## CdO (P63mc), at 300 K
DFT (r2SCAN) results
Λ_median of heat-carrying phonons: 26 nm
median vg of heat-carrying phonons: 1.7 km/s
median τph (heat carriers): 14 ps